Calculated properties

Calculations on LiYbCl₃ [#63] with r2SCAN+D4 yield a net moment of 0.00 μB per atom.

With r2SCAN, we obtain for Cs₂V₂HBr₅ [#40] a largest atomic moment of 1.88 μB, a magnetisation of 0.00 T and a lead of parallel spins over the best other order of -164 meV per magnetic atom.

With r2SCAN, we obtain for Ca₃CdPb₂ [#164] an energy of formation of -0.60 eV per atom.

With r2SCAN+rVV10, we obtain for CsHgScI₆ [#216] a density-of-states mass of the electrons of 0.16 mₑ, an electron mass in the lightest direction of 0.17 mₑ, an electron mass in the heaviest direction of 0.17 mₑ, an electrons' distance to the next band at their edge of 1.89 eV, a density-of-states mass of the holes of 5.25 mₑ and a hole mass in the lightest direction of 1.21 mₑ.